| formula | space group | system | method | remark | result |
|---|---|---|---|---|---|
| In1 Li1 O8 Rh4 | F-43m, No. 216 | - | DFT-r2SCAN | - | avg. Bader charge (Li) 0.91 e; avg. Bader charge (In) 1.87 e; avg. Bader charge (Rh) 1.36 e; avg. Bader charge (O) -1.02 e |
| Sc2S | P63/mmc | - | DFT-PBEsol | - | resistivity ρ at 300 K 76 micro-ohm cm |
| Amm2 BaTiO₃ (100) with a P-3m1 La₂O₃ (0001) overlayer | - | - | r²SCAN+rVV10 | - | W_sep 1.65 J/m^2; minimum distance across the interface d_min 1.91 Å; interfacial dipole energy -1.40 eV |
| Al5 Co1 Zr1 | P4/mmm, No. 123 | - | MACE-MPA-0 (machine-learned potential) | - | ΔEf -0.5 eV atom⁻¹ |
| Ac1 Cr1 O6 Pu1 | P-31c, No. 163 | - | r²SCAN shifted to the HSE06 gap | - | no(589 nm) 3.13; real part of the refractive index for E ∥ c at 589 nm 2.22 |
| GdS2 | P21/c | temperature: 300, mass of: Gd, mass: 32.1 | Boltzmann equation in r²SCAN, with Gd's mass set to 32.1 | without scattering by spins | b-axis lattice thermal conductivity at 300 K (BTE, r2SCAN) with the atomic mass of one element changed 4.90 W m-1 K-1; phonon thermal conductivity in the c direction at 300 K from the BTE with r2SCAN force constants and one element assigned a different mass 4.27 W m-1 K-1 |
| NaNbN2 | R-3m | (10-11) surface, ending in half a plane of Na over N, from the bulk band edges | DFT-HSE06 | - | surface electron affinity 2.1 eV |
| PdZn8 | I4/mmm | - | DFT-r2SCAN | - | small-sphere absorption in water over the 400–700 nm range 12 μm²/μm³; small-sphere absorption in water over the 700–1350 nm range 2.2 μm²/μm³ |
| Bi2 Co1 Ga1 O6 | Cm, No. 8 | - | r²SCAN+U shifted to the HSE06 gap | - | n(589 nm) for E ⊥ bc 2.35; refractive index at 589 nm for light polarized along b 2.40; real part of the refractive index for E ∥ c at 589 nm 2.46 |
| PaAs | Fm-3m | - | DFT-r2SCAN | - | plasma frequency 2.43 eV; root-mean-square Fermi velocity 2.58 ×10⁵ m/s; ρ0 × λ 25.1 ×10⁻¹⁶ Ω m² |
| Cu8Fe2O5(PO4)4 | C2 | - | r²SCAN+U | - | convex hull distance ΔE_hull 24 meV/atom; density ρ 4.33 g/cm^3 |
| S3 Se1 V2 | Pm, No. 6 | - | r²SCAN+D3(BJ) | - | density ρ 4.240 g/cm^3; average nearest-neighbor distance 2.371 Å; cell length a 5.554 Å; lattice parameter b 3.208 Å; c-axis lattice parameter 6.359 Å; angle β between the conventional lattice vectors a and c 106.7 deg |
| Nb1 Ru3 Ti2 | P4/mmm, No. 123 | - | DFT-r2SCAN | - | imaginary part of the interband dielectric function at 0.5 eV 63; imaginary part of the interband dielectric function at 0.75 eV 57; imaginary part of the interband dielectric function at 1 eV 33; imaginary part of the interband dielectric function at 1.25 eV 23; imaginary part of the interband dielectric function at 1.5 eV 24; imaginary part of the interband dielectric function at 2 eV 30 |
| barium antimonate | P-31m, No. 162 | C_O center | r²SCAN with HSE06 band edges | further charges may be stable | PL FWHM (300 K, hole capture, initial charge 0) 0.63 eV |
| Ca1 Te2 Y1 | P4/nmm, No. 129 | - | isotropic Eliashberg theory in r²SCAN | - | superconducting critical temperature Tc (isotropic Migdal–Eliashberg, r2SCAN) 2.0 K |
| Cu₃As₀.₂₅Fe₀.₇₅S₄ | I-42m, No. 121 | random substitutional alloy | DFT-r2SCAN | - | V/N 18 Å3/atom |